Calculated properties

Ti₄AgZn (P4/mmm) by r2SCAN => energy above the hull (EAH) 0.0 meV per atom, cohesive energy Ec 3.96 eV/atom, density of states at the Fermi energy 0.62 per eV per atom, band-structure Sommerfeld coefficient γ_band 8.76 mJ/(mol K²), crystal density 6.09 g/cm^3
MgZr₂Rh (P4mm), at 4.5 GPa by PBEsol+DMFT => γ 3.824 mJ/(mol K²)
Mn₃C₂ (Pnma) by r2SCAN => energy above the hull (EAH) 86 meV per atom, cohesive energy Ec 4.97 eV/atom, density of states at the Fermi energy 0.46 per eV per atom, band-structure Sommerfeld coefficient γ_band 5.40 mJ/(mol K²), crystal density 6.85 g/cm^3
Gd₂HfO₅ (C2/c) by r2SCAN => vib. entropy (50 K) 19.2 J/(mol K), vib. entropy (100 K) 57.6 J/(mol K), vib. entropy (200 K) 131.2 J/(mol K), vib. entropy (298 K) 190.4 J/(mol K), vib. entropy (600 K) 314.4 J/(mol K), vib. entropy (1000 K) 412.8 J/(mol K)
CoGa₅ (I4/mcm) by r2SCAN => energy above the hull (EAH) 17 meV per atom, cohesive energy Ec 3.26 eV/atom, density of states at the Fermi energy 0.28 per eV per atom, band-structure Sommerfeld coefficient γ_band 3.96 mJ/(mol K²), crystal density 7.24 g/cm^3
Ba₅Cr₅O₁₄ (P-3m1) by r2SCAN => energy above the hull (EAH) 0.0 meV per atom, cohesive energy Ec 5.52 eV/atom, density of states at the Fermi energy 0.42 per eV per atom, band-structure Sommerfeld coefficient γ_band 23.8 mJ/(mol K²), crystal density 5.71 g/cm^3
Sr₂FeNbO₆ (P2₁/c) by r²SCAN+U => vib. entropy (50 K) 15 J/(mol K), vib. entropy (100 K) 59 J/(mol K), vib. entropy (200 K) 150 J/(mol K), vib. entropy (298 K) 224 J/(mol K), vib. entropy (600 K) 379 J/(mol K), vib. entropy (1000 K) 502 J/(mol K)
SrTa2O6 (Pnma) by r²SCAN, quasi-harmonic to first order, at constant pressure, with the electrons' part, if any => Cp(300 K) from r2SCAN 173.7 J/(mol K)